r2SCAN+U predicts that tetragonal Mn4CdO5 in I4/m has a cell volume V of 228.4 Å³, a number of atoms in the cell of 20 and a volume per atom of 11.42 Å³.